* Ag2FeSn3Se8 (No. 166): DFT (r2SCAN) principal EFG component V_zz at the Ag site 4.52 ×10²¹ V/m², silver electric field gradient (EFG) asymmetry parameter 0.04, principal EFG component V_zz at the Sn site 4.43 ×10²¹ V/m², tin electric field gradient (EFG) asymmetry parameter 0.44
* TaNi5Pt6 (No. 65): DFT (r2SCAN) principal EFG component V_zz at the Ta site -7.65 ×10²¹ V/m², tantalum electric field gradient (EFG) asymmetry parameter 0.74, Ta quadrupolar coupling magnitude 586 MHz, maximum tantalum nuclear quadrupole resonance (NQR) frequency 118 MHz
* VPt8Zn2 (No. 12): DFT (r2SCAN) principal EFG component V_zz at the V site -1.85 ×10²¹ V/m², vanadium electric field gradient (EFG) asymmetry parameter 0.85, V quadrupolar coupling magnitude 2.32 MHz, maximum vanadium nuclear quadrupole resonance (NQR) frequency 0.460 MHz, principal EFG component V_zz at the Zn site -2.23 ×10²¹ V/m², zinc electric field gradient (EFG) asymmetry parameter 0.44
* CsNaThI6 (P-31c): r2SCAN+rVV10 principal EFG component V_zz at the Cs site 0.131 ×10²¹ V/m², cesium electric field gradient (EFG) asymmetry parameter 0.00, Cs quadrupolar coupling magnitude 0.011 MHz, maximum cesium nuclear quadrupole resonance (NQR) frequency 0.002 MHz, principal EFG component V_zz at the Na site -0.041 ×10²¹ V/m², sodium electric field gradient (EFG) asymmetry parameter 0.00
* NaHg2AcF8 (No. 10): DFT (r2SCAN) principal EFG component V_zz at the Na site 1.13 ×10²¹ V/m², sodium electric field gradient (EFG) asymmetry parameter 0.86, Na quadrupolar coupling magnitude 2.85 MHz, maximum sodium nuclear quadrupole resonance (NQR) frequency 1.59 MHz, principal EFG component V_zz at the Ac site 10.7 ×10²¹ V/m², actinium electric field gradient (EFG) asymmetry parameter 0.75
* CaI2·2H2O (C2/m): r2SCAN+rVV10 principal EFG component V_zz at the Ca site -4.60 ×10²¹ V/m², calcium electric field gradient (EFG) asymmetry parameter 0.07, Ca quadrupolar coupling magnitude 4.54 MHz, maximum calcium nuclear quadrupole resonance (NQR) frequency 0.971 MHz, principal EFG component V_zz at the O site -15.3 ×10²¹ V/m², oxygen electric field gradient (EFG) asymmetry parameter 0.73
* Ti2CoNi (No. 38): DFT (r2SCAN) principal EFG component V_zz at the Co site 2.43 ×10²¹ V/m², cobalt electric field gradient (EFG) asymmetry parameter 0.39, Co quadrupolar coupling magnitude 24.6 MHz, maximum cobalt nuclear quadrupole resonance (NQR) frequency 5.20 MHz, principal EFG component V_zz at the Ni site 2.81 ×10²¹ V/m², nickel electric field gradient (EFG) asymmetry parameter 0.11
* MnNi7As2Te2 (I4/mmm): DFT (r2SCAN) principal EFG component V_zz at the Mn site -0.53 ×10²¹ V/m², manganese electric field gradient (EFG) asymmetry parameter 0.00, Mn quadrupolar coupling magnitude 4.23 MHz, maximum manganese nuclear quadrupole resonance (NQR) frequency 1.27 MHz, principal EFG component V_zz at the As site -5.73 ×10²¹ V/m², arsenic electric field gradient (EFG) asymmetry parameter 0.00
* SrLaPd2Sb2 (No. 194): r2SCAN+rVV10 principal EFG component V_zz at the Sr site -2.49 ×10²¹ V/m², strontium electric field gradient (EFG) asymmetry parameter 0.00, Sr quadrupolar coupling magnitude 18.4 MHz, maximum strontium nuclear quadrupole resonance (NQR) frequency 3.07 MHz, principal EFG component V_zz at the Pd site 8.54 ×10²¹ V/m², palladium electric field gradient (EFG) asymmetry parameter 0.00
* HfNbC2 (No. 166): DFT (r2SCAN) principal EFG component V_zz at the Hf site 3.32 ×10²¹ V/m², hafnium electric field gradient (EFG) asymmetry parameter 0.00, Hf quadrupolar coupling magnitude 271 MHz, maximum hafnium nuclear quadrupole resonance (NQR) frequency 58.0 MHz, principal EFG component V_zz at the Nb site -2.35 ×10²¹ V/m², niobium electric field gradient (EFG) asymmetry parameter 0.00
* Ti5Fe4Cu (No. 123): DFT (r2SCAN) principal EFG component V_zz at the Cu site -1.57 ×10²¹ V/m², copper electric field gradient (EFG) asymmetry parameter 0.00, Cu quadrupolar coupling magnitude 8.37 MHz, maximum copper nuclear quadrupole resonance (NQR) frequency 4.18 MHz
* Rb2AgInAs2 (No. 72): r2SCAN+rVV10 principal EFG component V_zz at the In site -2.40 ×10²¹ V/m², indium electric field gradient (EFG) asymmetry parameter 0.16, In quadrupolar coupling magnitude 44.8 MHz, maximum indium nuclear quadrupole resonance (NQR) frequency 7.45 MHz, principal EFG component V_zz at the As site -6.65 ×10²¹ V/m², arsenic electric field gradient (EFG) asymmetry parameter 0.11